We ran PBEsol on Cs2LiBiBr6 (Fm-3m, cubic) and found that its computed band-gap energy is 2.85 eV.